DFT results

* RaPb5Br12 in C2/m: r²SCAN+rVV10 computed band gap with spin-orbit coupling 2.14 eV
* Ba₈Bi₁₀O₂₇ in R3̄: HSE computed band gap with spin-orbit coupling 0.00 eV
* Y6Al2Sb in Immm: r²SCAN computed band gap with spin-orbit coupling 0.00 eV
* HfZr₇ in Immm: r²SCAN computed band gap with spin-orbit coupling 0.00 eV
* Cu2Zn0.083Mg0.917SiSe4 in Pmn21, random alloy: HSE computed band gap with spin-orbit coupling 2.04 eV, computed gap bowing 0.18 eV